First-principles data

| Crystal | Space group | Theory | Result | measured |
|---|---|---|---|---|
| 1T-TiTe2 | P-3m1 | r²SCAN+rVV10 | mean linear thermal expansion at 300 K 16.7 ppm/K; fully quasi harmonic thermal expansion at 300 K 19.2 ppm/K; electrons part of thermal expansion -0.1 ppm/K; mean Gruneisen parameter at 300 K 0.93; thermal pressure at 300 K 1.4 MPa/K; zero point swelling 0.46 % of volume | - |
| Sc2Se3 | Fddd | DFT-r2SCAN | mean linear thermal expansion at 300 K 12.1 ppm/K; mean linear thermal expansion from 300 to 1000 K 12.6 ppm/K; fully quasi harmonic thermal expansion at 300 K 12.7 ppm/K; mean Gruneisen parameter at 300 K 1.14; thermal pressure at 300 K 1.8 MPa/K; zero point swelling 0.47 % of volume | - |
| cation-ordered wurtzite Zn3WN4 | - | DFT-r2SCAN | mean linear thermal expansion at 300 K 5.3 ppm/K; mean linear thermal expansion from 300 to 1000 K 6.7 ppm/K; fully quasi harmonic thermal expansion at 300 K 5.4 ppm/K; mean Gruneisen parameter at 300 K 0.99; thermal pressure at 300 K 2.5 MPa/K; zero point swelling 0.67 % of volume | - |
| hexagonal WC | - | DFT-r2SCAN | mean linear thermal expansion at 300 K 3.6 ppm/K; mean linear thermal expansion from 300 to 1000 K 4.6 ppm/K; fully quasi harmonic thermal expansion at 300 K 3.6 ppm/K; mean Gruneisen parameter at 300 K 1.51; thermal pressure at 300 K 4.2 MPa/K; zero point swelling 0.49 % of volume | linear thermal expansion coefficient = 5.2 10⁻⁶/K (hexagonal, 293 to 2073 K) |
| CaCo2Si2 | I4/mmm | DFT-r2SCAN | mean linear thermal expansion at 300 K 9.9 ppm/K; mean linear thermal expansion from 300 to 1000 K 10.9 ppm/K; fully quasi harmonic thermal expansion at 300 K 10.5 ppm/K; electrons part of thermal expansion 0.1 ppm/K; mean Gruneisen parameter at 300 K 1.38; thermal pressure at 300 K 3.4 MPa/K | - |